Calculated properties

formula	symmetry	functional	result
Sr2NBr (strontium nitride bromide)	R-3m	LDA	unit cell volume (hexagonal axes) 275.7 Å³; number of atoms in the cell 12
InBi (indium bismuthide)	P4/nmm	BEEF-vdW	conventional cell volume (4 atoms) 129.6 Å³